DFT results

| compound | space group | method | result |
|---|---|---|---|
| Sr$_{3}$Co$_{4}$Sn$_{4}$ | I-43m | DFT-r2SCAN | unscreened free-carrier plasma energy ħω_p 1.77 eV; lowest plasmon excitation energy 12.69 eV; LSPR quality factor −ε′/ε″ (λ = 633 nm) 0.13; solar absorptance α$_{s}$ (opaque) 47 %; light transmittance τ$_{v}$ of a 10 nm layer 30 %; avg. Im ε$_{inter}$ for λ from 800 to 2500 nm 33 |
| Y$_{6}$SbP$_{3}$S$_{2}$ | C2/m | DFT-r2SCAN | unscreened free-carrier plasma energy ħω_p 4.05 eV; lowest bare plasma energy over all polarisations 3.81 eV; lowest plasmon excitation energy 16.63 eV; solar absorptance α$_{s}$ (opaque) 62 %; light transmittance τ$_{v}$ of a 10 nm layer 59 %; width of the energy range where the principal components of Re ε differ in sign 0.00 eV |
| Cu$_{3}$Sn$_{4}$ | C2/m | DFT-r2SCAN | unscreened free-carrier plasma energy ħω_p 7.00 eV; lowest bare plasma energy over all polarisations 6.56 eV; lowest plasmon excitation energy 13.86 eV; LSPR quality factor −ε′/ε″ (λ = 633 nm) 1.0; solar absorptance α$_{s}$ (opaque) 21 %; light transmittance τ$_{v}$ of a 10 nm layer 16 % |
| HfV3C2As2 | P3m1 | DFT-r2SCAN | unscreened free-carrier plasma energy ħω_p 3.04 eV; lowest plasmon excitation energy 21.78 eV; LSPR quality factor −ε′/ε″ (λ = 633 nm) 0.07; solar absorptance α$_{s}$ (opaque) 44 %; light transmittance τ$_{v}$ of a 10 nm layer 26 %; width of the energy range where the principal components of Re ε differ in sign 0.00 eV |
| shandite-type Pd$_{3}$Tl$_{2}$S$_{2}$ | - | DFT-r2SCAN | unscreened free-carrier plasma energy ħω_p 2.89 eV; lowest bare plasma energy over all polarisations 2.74 eV; LSPR quality factor −ε′/ε″ (λ = 633 nm) 0.14; solar absorptance α$_{s}$ (opaque) 50 %; light transmittance τ$_{v}$ of a 10 nm layer 47 %; avg. Im ε$_{inter}$ for λ from 800 to 2500 nm 25 |
| SmCoGe$_{2}$ | Cmcm | DFT-r2SCAN | unscreened free-carrier plasma energy ħω_p 4.51 eV; lowest bare plasma energy over all polarisations 2.73 eV; lowest plasmon excitation energy 16.36 eV; solar absorptance α$_{s}$ (opaque) 48 %; light transmittance τ$_{v}$ of a 10 nm layer 36 %; width of the energy range where the principal components of Re ε differ in sign 0.00 eV |
| ordered Mg$_{0.5}$Zn$_{4.5}$Ag | P6/mmm | DFT-r2SCAN | unscreened free-carrier plasma energy ħω_p 7.62 eV; lowest plasmon excitation energy 11.15 eV; LSPR quality factor −ε′/ε″ (λ = 633 nm) 0.80; solar absorptance α$_{s}$ (opaque) 20 %; light transmittance τ$_{v}$ of a 10 nm layer 12 %; width of the energy range where the principal components of Re ε differ in sign 0.00 eV |
| Zr$_{6}$CN$_{3}$ | R3 | DFT-r2SCAN | unscreened free-carrier plasma energy ħω_p 2.58 eV; lowest plasmon excitation energy 14.61 eV; solar absorptance α$_{s}$ (opaque) 50 %; light transmittance τ$_{v}$ of a 10 nm layer 37 %; width of the energy range where the principal components of Re ε differ in sign 0.00 eV; avg. Im ε$_{inter}$ for λ from 800 to 2500 nm 28 |
| PdCd$_{2}$In | P6$_{3}$/mmc | DFT-r2SCAN | unscreened free-carrier plasma energy ħω_p 6.52 eV; lowest bare plasma energy over all polarisations 4.86 eV; lowest plasmon excitation energy 10.04 eV; LSPR quality factor −ε′/ε″ (λ = 633 nm) 0.32; solar absorptance α$_{s}$ (opaque) 31 %; light transmittance τ$_{v}$ of a 10 nm layer 17 % |
| TiVMo$_{2}$ | P4/mmm | DFT-r2SCAN | unscreened free-carrier plasma energy ħω_p 7.36 eV; lowest bare plasma energy over all polarisations 7.12 eV; lowest plasmon excitation energy 11.07 eV; LSPR quality factor −ε′/ε″ (λ = 633 nm) 0.05; solar absorptance α$_{s}$ (opaque) 33 %; light transmittance τ$_{v}$ of a 10 nm layer 17 % |
| InGe6Se8 | R-3 | r2SCAN+rVV10 | unscreened free-carrier plasma energy ħω_p 1.37 eV; lowest bare plasma energy over all polarisations 1.08 eV; lowest plasmon excitation energy 0.82 eV; energy width of the transparent range above the plasmon 0.00 eV; solar absorptance α$_{s}$ (opaque) 65 %; light transmittance τ$_{v}$ of a 10 nm layer 36 % |
| Pd$_{12}$SnBi$_{3}$ | P4/mmm | DFT-r2SCAN | unscreened free-carrier plasma energy ħω_p 3.65 eV; lowest bare plasma energy over all polarisations 3.23 eV; lowest plasmon excitation energy 20.39 eV; LSPR quality factor −ε′/ε″ (λ = 633 nm) 0.23; solar absorptance α$_{s}$ (opaque) 38 %; light transmittance τ$_{v}$ of a 10 nm layer 15 % |
| Ca$_{2}$NiPd$_{3}$As$_{4}$ | P-4m2 | DFT-r2SCAN | unscreened free-carrier plasma energy ħω_p 4.05 eV; lowest bare plasma energy over all polarisations 3.28 eV; lowest plasmon excitation energy 15.13 eV; LSPR quality factor −ε′/ε″ (λ = 633 nm) 0.83; solar absorptance α$_{s}$ (opaque) 40 %; light transmittance τ$_{v}$ of a 10 nm layer 48 % |
| ScHfIr$_{4}$Si$_{2}$ | Amm2 | DFT-r2SCAN | unscreened free-carrier plasma energy ħω_p 3.44 eV; lowest bare plasma energy over all polarisations 2.60 eV; lowest plasmon excitation energy 21.73 eV; solar absorptance α$_{s}$ (opaque) 45 %; light transmittance τ$_{v}$ of a 10 nm layer 23 %; width of the energy range where the principal components of Re ε differ in sign 0.00 eV |
| RhPdGe$_{2}$ | Pmc2$_{1}$ | DFT-r2SCAN | unscreened free-carrier plasma energy ħω_p 3.65 eV; lowest bare plasma energy over all polarisations 2.45 eV; lowest plasmon excitation energy 18.86 eV; solar absorptance α$_{s}$ (opaque) 47 %; light transmittance τ$_{v}$ of a 10 nm layer 20 %; width of the energy range where the principal components of Re ε differ in sign 0.00 eV |
| TaCoIr | P63/mmc | DFT-r2SCAN | unscreened free-carrier plasma energy ħω_p 3.25 eV; lowest bare plasma energy over all polarisations 2.80 eV; lowest plasmon excitation energy 10.94 eV; solar absorptance α$_{s}$ (opaque) 45 %; light transmittance τ$_{v}$ of a 10 nm layer 15 %; width of the energy range where the principal components of Re ε differ in sign 0.00 eV |
| BaCa$_{4}$Zn | P4/mmm | DFT-r2SCAN | unscreened free-carrier plasma energy ħω_p 3.02 eV; lowest bare plasma energy over all polarisations 1.79 eV; lowest plasmon excitation energy 8.38 eV; LSPR quality factor −ε′/ε″ (λ = 633 nm) 1.2; solar absorptance α$_{s}$ (opaque) 35 %; light transmittance τ$_{v}$ of a 10 nm layer 54 % |
| La$_{2}$Pt$_{9}$Zn | Cmmm | DFT-r2SCAN | unscreened free-carrier plasma energy ħω_p 3.63 eV; lowest bare plasma energy over all polarisations 3.37 eV; LSPR quality factor −ε′/ε″ (λ = 633 nm) 0.15; solar absorptance α$_{s}$ (opaque) 37 %; light transmittance τ$_{v}$ of a 10 nm layer 20 %; width of the energy range where the principal components of Re ε differ in sign 0.00 eV |
| CaYbC2Br | P-1 | DFT-r2SCAN | unscreened free-carrier plasma energy ħω_p 2.40 eV; lowest bare plasma energy over all polarisations 0.89 eV; lowest plasmon excitation energy 2.31 eV; energy width of the transparent range above the plasmon 0.00 eV; solar absorptance α$_{s}$ (opaque) 66 %; light transmittance τ$_{v}$ of a 10 nm layer 81 % |
| Hf$_{2}$AuAl$_{3}$ | Fmmm | DFT-r2SCAN | unscreened free-carrier plasma energy ħω_p 2.67 eV; lowest bare plasma energy over all polarisations 2.19 eV; lowest plasmon excitation energy 15.34 eV; solar absorptance α$_{s}$ (opaque) 45 %; light transmittance τ$_{v}$ of a 10 nm layer 22 %; width of the energy range where the principal components of Re ε differ in sign 0.00 eV |
| AgInSn$_{2}$ | R3m | DFT-r2SCAN | unscreened free-carrier plasma energy ħω_p 7.29 eV; lowest bare plasma energy over all polarisations 6.66 eV; lowest plasmon excitation energy 11.69 eV; LSPR quality factor −ε′/ε″ (λ = 633 nm) 1.1; solar absorptance α$_{s}$ (opaque) 22 %; light transmittance τ$_{v}$ of a 10 nm layer 22 % |
| Sr$_{2}$Pd$_{3}$PtAs$_{4}$ | P-4m2 | DFT-r2SCAN | unscreened free-carrier plasma energy ħω_p 4.09 eV; lowest bare plasma energy over all polarisations 1.79 eV; lowest plasmon excitation energy 14.71 eV; LSPR quality factor −ε′/ε″ (λ = 633 nm) 0.69; solar absorptance α$_{s}$ (opaque) 40 %; light transmittance τ$_{v}$ of a 10 nm layer 49 % |
| LaAg$_{2}$Ga$_{2}$ | I4/mmm | DFT-r2SCAN | unscreened free-carrier plasma energy ħω_p 5.48 eV; lowest bare plasma energy over all polarisations 4.93 eV; lowest plasmon excitation energy 12.09 eV; LSPR quality factor −ε′/ε″ (λ = 633 nm) 0.34; solar absorptance α$_{s}$ (opaque) 38 %; light transmittance τ$_{v}$ of a 10 nm layer 34 % |
| Ag5Al3 | Pmm2 | DFT-r2SCAN | unscreened free-carrier plasma energy ħω_p 7.32 eV; lowest bare plasma energy over all polarisations 6.61 eV; lowest plasmon excitation energy 9.31 eV; LSPR quality factor −ε′/ε″ (λ = 633 nm) 1.4; solar absorptance α$_{s}$ (opaque) 21 %; light transmittance τ$_{v}$ of a 10 nm layer 25 % |
| Fe2NiSi | F-43m | DFT-r2SCAN | unscreened free-carrier plasma energy ħω_p 6.25 eV; LSPR quality factor −ε′/ε″ (λ = 633 nm) 0.01; solar absorptance α$_{s}$ (opaque) 42 %; light transmittance τ$_{v}$ of a 10 nm layer 27 %; avg. Im ε$_{inter}$ for λ from 800 to 2500 nm 13 |
| Cu$_{3}$GeSe$_{4}$ | I-42m | DFT-r2SCAN | unscreened free-carrier plasma energy ħω_p 3.01 eV; lowest plasmon excitation energy 17.04 eV; solar absorptance α$_{s}$ (opaque) 68 %; light transmittance τ$_{v}$ of a 10 nm layer 63 %; width of the energy range where the principal components of Re ε differ in sign 0.00 eV; avg. Im ε$_{inter}$ for λ from 800 to 2500 nm 6.6 |
| Zr$_{2}$Pt$_{9}$Ge | P4/mmm | DFT-r2SCAN | unscreened free-carrier plasma energy ħω_p 1.72 eV; lowest bare plasma energy over all polarisations 1.43 eV; lowest plasmon excitation energy 13.11 eV; solar absorptance α$_{s}$ (opaque) 42 %; light transmittance τ$_{v}$ of a 10 nm layer 13 %; width of the energy range where the principal components of Re ε differ in sign 0.00 eV |
| Ca2Au4Zn3Ge | P-4m2 | DFT-r2SCAN | unscreened free-carrier plasma energy ħω_p 4.80 eV; lowest bare plasma energy over all polarisations 3.57 eV; lowest plasmon excitation energy 10.72 eV; LSPR quality factor −ε′/ε″ (λ = 633 nm) 0.95; solar absorptance α$_{s}$ (opaque) 26 %; light transmittance τ$_{v}$ of a 10 nm layer 26 % |
| Cr$_{3}$Ni | Pm-3n | DFT-r2SCAN | unscreened free-carrier plasma energy ħω_p 2.23 eV; lowest plasmon excitation energy 11.14 eV; solar absorptance α$_{s}$ (opaque) 41 %; light transmittance τ$_{v}$ of a 10 nm layer 14 %; avg. Im ε$_{inter}$ for λ from 800 to 2500 nm 44 |
| ditantalum boride | I4/mcm | DFT-r2SCAN | unscreened free-carrier plasma energy ħω_p 4.66 eV; lowest bare plasma energy over all polarisations 3.71 eV; lowest plasmon excitation energy 22.72 eV; solar absorptance α$_{s}$ (opaque) 44 %; light transmittance τ$_{v}$ of a 10 nm layer 21 %; width of the energy range where the principal components of Re ε differ in sign 0.00 eV |
| NbCoPt$_{2}$ | P4/mmm | DFT-r2SCAN | unscreened free-carrier plasma energy ħω_p 3.89 eV; lowest plasmon excitation energy 21.82 eV; solar absorptance α$_{s}$ (opaque) 39 %; light transmittance τ$_{v}$ of a 10 nm layer 12 %; width of the energy range where the principal components of Re ε differ in sign 0.00 eV; avg. Im ε$_{inter}$ for λ from 800 to 2500 nm 41 |
| Sc3Zr3FeSb2 | P-62m | DFT-r2SCAN | unscreened free-carrier plasma energy ħω_p 1.89 eV; lowest bare plasma energy over all polarisations 1.33 eV; lowest plasmon excitation energy 16.10 eV; solar absorptance α$_{s}$ (opaque) 47 %; light transmittance τ$_{v}$ of a 10 nm layer 27 %; width of the energy range where the principal components of Re ε differ in sign 0.00 eV |